r²SCAN+rVV10 predicts that a Ta(110)/HfC(001) (rock salt type) stack has a work of separation of 3.43 J/m², a work of adhesion (at most twice the metal's surface energy) of 3.43 J/m², a contact angle of 78 degrees and a spacing of 1.83 Å.
r²SCAN with spin–orbit coupling predicts that As5Te7I (Cm) (remark: The undoped crystal's own electrons and holes change the coefficient by 10 μV/K or more up to 10¹⁹ per cm³ at 600 K and up to 10²⁰ at 900 K, and the second set's often at heavier doping and lower temperature too. Those values, of which some even have their sign reversed, hang on the gap, and on giving electrons and holes the same relaxation time. r2SCAN usually makes a gap too narrow. HSE06 gives these bands a gap of 0.57 eV) has a undoped conductivity over relaxation time (third, 300 K) of 0.0010 ×10¹⁸ per Ω m s, a undoped conductivity over relaxation time (third, 600 K) of 0.090 ×10¹⁸ per Ω m s and a undoped conductivity over relaxation time (third, 900 K) of 0.49 ×10¹⁸ per Ω m s.
PBEsol0 predicts that KIrTe2 (P-3m1, no. 164) has a calculated band gap of 2.16 eV.
HSE06 with spin–orbit coupling predicts that the junction between GaAs and Al0.9375Ga0.0625As0.3125P0.6875 on a (001) GaAs substrate has an electron barrier from the first layer into the second of -0.192 eV, a hole barrier from the first layer into the second of 0.764 eV, a calculated first layer's gap of 1.30 eV and a calculated second layer's gap of 1.88 eV.
r²SCAN+rVV10 with HSE06 band edges predicts that the monoclinic Y2GeO5(20-1)/monoclinic La2SiO5(010) interface has a valence offset (film less substrate) of -0.25 eV and a conduction offset (film less substrate) of -0.63 eV.
r²SCAN+rVV10 with HSE06 band edges gives a Zr self-interstitial (Zr_i) in ZrSnS3 (Pnma, no. 62) (remark: further charges may be stable) a zero phonon line (electron capture at charge +4) of 0.86 eV, a relaxation energy (electron capture at charge +4) of 0.31 eV, a mean phonon energy (electron capture at charge +4) of 25 meV, a lower bound on the Huang Rhys factor (electron capture at charge +4) of 12.7, a classical barrier to nonradiative capture (electron capture at charge +4) of 0.24 eV and an emission peak if radiative (electron capture at charge +4) of 0.55 eV.
r2SCAN meta-GGA gives Rh2PdGe2 (P4/mbm, no. 127) a field gradient Vzz (Ge) of -7.14 ×10²¹ V/m², a field gradient's asymmetry (Ge) of 0.95, a quadrupole coupling size (Ge) of 33.9 MHz and a highest NQR line (Ge) of 5.21 MHz.
HSE06 with spin–orbit coupling predicts that conduction electrons in HfSe3 (P21/m, no. 11) has a Seebeck coefficient at 600 K (doping 1e+18 per cm³) of -632 μV/K, a Seebeck coefficient at 600 K (doping 1e+19 per cm³) of -436 μV/K, a Seebeck coefficient at 600 K (doping 1e+20 per cm³) of -240 μV/K and a Seebeck coefficient at 600 K (doping 1e+21 per cm³) of -88 μV/K.
r²SCAN+U gives ZnFeP2O7 (P21/c, no. 14) an energy above hull of 2 meV/atom and a density of 3.98 g/cm³.
r2SCAN meta-GGA gives SrB2O4 (Pbcn, no. 60) (temp. 300 K) a frequency below which heat is carried (90%) of 780 cm-1.
r2SCAN meta-GGA predicts that MnCoGe (P3m1, no. 156) (temp. 300 K) has a median free path (heat carriers) of 11 nm, a median speed (heat carriers) of 2.7 km/s and a median lifetime (heat carriers) of 4.1 ps.
r2SCAN meta-GGA predicts that Ta3MoFe2 (P4/mmm, no. 123) has a unscreened plasma energy of free electrons of 3.62 eV, a least unscreened plasma energy over polarisations of 2.52 eV, a lowest plasmon of 21.90 eV, a sunlight absorbed by an opaque piece of 39 %, a daylight through a 10 nm film of 13 % and a width of hyperbolic range of 0.00 eV.
r²SCAN+rVV10 predicts that ZnInTe (Amm2, no. 38) has a formation energy of -0.34 eV/atom.
HSE06 hybrid DFT predicts that KLiIrBr6 (P-31c, no. 163) has a sizes of the largest moments within atomic spheres (Ir) of 0.60 μB.
r2SCAN meta-GGA gives Ca2SiN2 (Cmce) a calculated band gap of 0.00 eV.
r²SCAN+rVV10 predicts that CsH2I3 (P-1, no. 2) has a field gradient Vzz (Cs) of -3.80 ×10²¹ V/m², a field gradient's asymmetry (Cs) of 0.78, a quadrupole coupling size (Cs) of 0.315 MHz and a highest NQR line (Cs) of 0.063 MHz.
HSE06 hybrid DFT gives double perovskite Sr2SmSbO6(010) surface (terminated by O over O and SrO, from the bulk band edges) (remark: 4f levels left out) a surface electron affinity of 1.52 eV.
r²SCAN with HSE06 band edges predicts that O vacancy in Ba2HfTiO6 (P4mm) (site 1b at 0.5 0.5 0.96) (remark: further charges may be stable) has a transition level above valence band (+2/+1) of 3.37 eV and a transition level below conduction band (+2/+1) of 0.68 eV.
r2SCAN meta-GGA predicts that Hf2TiAuC (P4/mmm, no. 123) has a field gradient's asymmetry (Hf) of 0.01, a field gradient Vzz (Ti) of -13.7 ×10²¹ V/m² and a field gradient's asymmetry (Ti) of 0.00.
r²SCAN+rVV10 gives CuTa2S4 (P3m1, no. 156) a plasma frequency of 2.55 eV, a rms Fermi velocity of 3.73 ×10⁵ m/s, a resistivity times mean free path of 29.0 ×10⁻¹⁶ Ω m², a lowest plasma frequency of 0.45 eV, a highest plasma frequency of 3.11 eV and a resistivity times mean free path along best axis of 19.6 ×10⁻¹⁶ Ω m².
r2SCAN meta-GGA gives amorphous Zr65Hf14Mg13Ta8 oxide (remark: a learned potential made the glass) a static dielectric constant of 22.634.
r²SCAN+rVV10 predicts that ZrHfS3Te (P3m1) (-1% biaxial strain in the (0001) plane) (remark: without LO-TO splitting) has a highest zone-center phonon of 331 cm-1.
r2SCAN meta-GGA predicts that Sc2ZrInN (P4/mmm) has a shear modulus of 86.3 GPa, a Young's modulus of 211 GPa, a Poisson ratio of 0.22, a density of 5.77 g/cm³, a hydrostatic bulk modulus of 125 GPa and a universal anisotropy index of 0.03.
r2SCAN meta-GGA gives Ag5S2F2 (C2/m) a mean interband ε2 from 800 to 2500 nm of 7.6.
r2SCAN meta-GGA predicts that Mo2GaC (P-6m2, no. 187) (shear strain of +1.5% between the [1-100] and [11-20] directions) has a mean distance to the nearest neighbour of 2.314 Å, a shortest distance from Mo to its first shell of neighbours of 2.169 Å and a longest distance from Mo to its first shell of neighbours of 2.173 Å.
r2SCAN meta-GGA gives MnCo2Ni8 (C2/m) a site moments (Mn) of 3.51 μB and a site moments (Co) of 2.05 μB.
r²SCAN+rVV10 with HSE06 band edges predicts that cubic NdZn(110) on top of InSe(0001) (P-6m2) (remark: this method failed a lab check: a barrier's change between two metals on one substrate; 4f levels left out) has an electron barrier of 0.630 eV and a hole barrier of 0.472 eV.
r²SCAN+U gives a random alloy of NiMn0.75Cu0.25F6 (R-3) a mean nearest neighbour distances (Mn–F) of 1.82 Å and a mean nearest neighbour distances (Cu–F) of 1.88 Å.
r²SCAN+U+rVV10 shifted to the HSE06 gap gives MnAl2I6Br2 (C2/m, no. 12) an onset of direct absorption at 1 per μm of 4.22 eV, a calculated onset above band gap of 0.45 eV, an onset of direct absorption at 10 per μm of 4.59 eV, a direct absorption at 589 nm of 0.00 per μm and an efficiency of an ideal solar cell 0.5 μm thick by direct absorption of 0.0 %.
r²SCAN+rVV10 with HSE06 band edges gives a vacant Br site (Vac_Br) in Rb2(OH)Br (P21/m, no. 11) (at the allowed chemical potentials that minimize its formation energy) a formation energy with Fermi level in mid gap of -0.90 eV.
r2SCAN meta-GGA predicts that KRaY(BO3)2 (R3m, no. 160) has an energy above hull of 0.0 meV/atom, a cohesive energy of 6.28 eV/atom, a density of 5.01 g/cm³ and a formation energy with spin-orbit coupling of -3.021 eV/atom.
GGA-PBEsol predicts that Cs3Bi3Te2SSe3 (Cm, no. 8) (remark: without LO-TO splitting) has a highest zone-center phonon of 191 cm-1.